Computed values

| Formula | Space group | Method | Result |
|---|---|---|---|
| Br1 Se1 Tb1 | Pmmn | r2SCAN+rVV10 | field gradient Vzz (Se) 2.06 ×10²¹ V/m²; field gradient's asymmetry (Se) 0.49; field gradient Vzz (Br) -8.44 ×10²¹ V/m²; field gradient's asymmetry (Br) 0.36; quadrupole coupling size (Br) 63.0 MHz; highest NQR line (Br) 32.1 MHz |
| Ga2 Y5 Zn1 | I4/mcm | r2SCAN | field gradient Vzz (Zn) -0.23 ×10²¹ V/m²; field gradient's asymmetry (Zn) 0.00; quadrupole coupling size (Zn) 0.676 MHz; highest NQR line (Zn) 0.203 MHz; field gradient Vzz (Ga) 3.30 ×10²¹ V/m²; field gradient's asymmetry (Ga) 0.62 |
| Ca1 Pt2 Sc1 Zr1 | I-4m2 | r2SCAN | field gradient Vzz (Ca) 1.79 ×10²¹ V/m²; field gradient's asymmetry (Ca) 0.00; quadrupole coupling size (Ca) 1.77 MHz; highest NQR line (Ca) 0.379 MHz; field gradient Vzz (Sc) 3.23 ×10²¹ V/m²; field gradient's asymmetry (Sc) 0.00 |
| Cr1 P1 S2 Se2 | C2/m | r2SCAN+rVV10 | field gradient Vzz (S) 17.2 ×10²¹ V/m²; field gradient's asymmetry (S) 0.46; quadrupole coupling size (S) 28.9 MHz; highest NQR line (S) 15.0 MHz |
| Ga6 Sc1 Zr1 | P4/mmm | r2SCAN | field gradient Vzz (Sc) -0.27 ×10²¹ V/m²; field gradient's asymmetry (Sc) 0.00; quadrupole coupling size (Sc) 1.43 MHz; highest NQR line (Sc) 0.307 MHz; field gradient Vzz (Zr) 0.37 ×10²¹ V/m²; field gradient's asymmetry (Zr) 0.00 |
| Cl6 Fr2 In1 Tl1 | Fm-3m | r2SCAN+rVV10 | field gradient Vzz (Fr) 0.00 ×10²¹ V/m²; field gradient Vzz (Tl) 0.00 ×10²¹ V/m²; field gradient Vzz (In) 0.00 ×10²¹ V/m²; field gradient Vzz (Cl) 11.7 ×10²¹ V/m²; field gradient's asymmetry (Cl) 0.00; quadrupole coupling size (Cl) 23.0 MHz |
| Ba2 Cl2 Te1 | P-3m1 | r2SCAN+rVV10 | field gradient Vzz (Ba) 0.91 ×10²¹ V/m²; field gradient's asymmetry (Ba) 0.00; quadrupole coupling size (Ba) 5.19 MHz; highest NQR line (Ba) 2.60 MHz; field gradient Vzz (Te) -0.93 ×10²¹ V/m²; field gradient's asymmetry (Te) 0.00 |
| Hg1 Se4 Sn1 Tl2 | I-42m | r2SCAN+rVV10 | field gradient Vzz (Tl) -6.16 ×10²¹ V/m²; field gradient Vzz (Sn) -1.44 ×10²¹ V/m²; field gradient's asymmetry (Sn) 0.00; field gradient Vzz (Se) 23.4 ×10²¹ V/m²; field gradient's asymmetry (Se) 0.91 |
| Rb2PoSe4 | C2/m | r2SCAN+rVV10 | field gradient Vzz (Se) 50.4 ×10²¹ V/m²; field gradient's asymmetry (Se) 0.70 |
| HfRu4Al3 | Pmmm | r2SCAN | field gradient Vzz (Hf) -6.05 ×10²¹ V/m²; field gradient's asymmetry (Hf) 0.88; quadrupole coupling size (Hf) 493 MHz; highest NQR line (Hf) 96.9 MHz |
| B2 Mn1 Zr2 | P4/mbm | r2SCAN | field gradient Vzz (Zr) 7.74 ×10²¹ V/m²; field gradient's asymmetry (Zr) 0.58; quadrupole coupling size (Zr) 33.0 MHz; highest NQR line (Zr) 9.35 MHz; field gradient Vzz (Mn) 2.18 ×10²¹ V/m²; field gradient's asymmetry (Mn) 0.24 |
| Br4 Co1 K1 Rb1 | P21/m | r2SCAN+U+rVV10 | field gradient Vzz (Rb) -1.40 ×10²¹ V/m²; field gradient's asymmetry (Rb) 0.42; quadrupole coupling size (Rb) 4.53 MHz; highest NQR line (Rb) 2.33 MHz; field gradient Vzz (K) -1.03 ×10²¹ V/m²; field gradient's asymmetry (K) 0.54 |
| Cs2 F6 Mo1 Na1 | Fm-3m | r2SCAN+U | field gradient Vzz (Cs) 0.00 ×10²¹ V/m²; field gradient Vzz (Na) 0.00 ×10²¹ V/m²; field gradient Vzz (Mo) 0.00 ×10²¹ V/m²; field gradient Vzz (F) 7.71 ×10²¹ V/m²; field gradient's asymmetry (F) 0.00 |
| Bi4 Mg1 S7 | Cm | r2SCAN+rVV10 | field gradient Vzz (Mg) -1.67 ×10²¹ V/m²; field gradient's asymmetry (Mg) 0.15; quadrupole coupling size (Mg) 8.04 MHz; highest NQR line (Mg) 2.40 MHz |
| Hf1 Pt2 Ti1 | Amm2 | r2SCAN | field gradient Vzz (Ti) -0.97 ×10²¹ V/m²; field gradient's asymmetry (Ti) 0.95 |
| K2O2 (potassium peroxide) | Cmce | r2SCAN | field gradient Vzz (K) 3.41 ×10²¹ V/m²; field gradient's asymmetry (K) 0.57; quadrupole coupling size (K) 4.97 MHz; highest NQR line (K) 2.61 MHz; field gradient Vzz (O) 29.9 ×10²¹ V/m²; field gradient's asymmetry (O) 0.06 |